DFT results

Compound	Space group	Theory	Result
NiCo3O8	Cmc21	HSE06	largest absolute integrated magnetization in any Co atomic sphere 0.98 μB; largest absolute integrated magnetization in any Ni atomic sphere 0.23 μB; largest absolute integrated magnetization in any O atomic sphere 0.14 μB
trigonal Cs3Mn2InBr9	P-3m1, no. 164	HSE06	largest absolute integrated magnetization in any Mn atomic sphere 4.50 μB; largest absolute integrated magnetization in any In atomic sphere 0.21 μB